According to an optimally tuned hybrid (PBE-based), alpha-tin monoselenide has a tuned short-range Hartree–Fock exchange fraction of 24.0 % and a WF spread Ω for the orbital used to tune the hybrid of 5.49 Å². According to an optimally tuned hybrid (PBE-based), NaGaO2 [Pna21] has a tuned short-range Hartree–Fock exchange fraction of 30.3 % and a WF spread Ω for the orbital used to tune the hybrid of 0.98 Å². According to an optimally tuned hybrid (PBE-based), GaPSe2S2 [P222] has a tuned short-range Hartree–Fock exchange fraction of 34.9 % and a WF spread Ω for the orbital used to tune the hybrid of 2.15 Å². At the an optimally tuned hybrid (PBE-based) level, Zn2InSbO6 [R3] shows a tuned short-range Hartree–Fock exchange fraction of 24.4 % and a WF spread Ω for the orbital used to tune the hybrid of 1.02 Å².